Calculated properties

formula & case & method & Eu isomer shift δ (vs. EuF$_3$) [mm/s] & Eu Mössbauer quadrupole coupling constant e²qQ [mm/s] & Eu-site V$_{zz}$ [×10²¹ V/m²] & (V$_{xx}$ − V$_{yy}$)/V$_{zz}$ at the Eu site \\
\hline
scheelite-type europium(II) molybdate & 151Eu Mössbauer spectroscopy & r2SCAN & -10.0 & -7.78 & -6.19 & 0.00 \\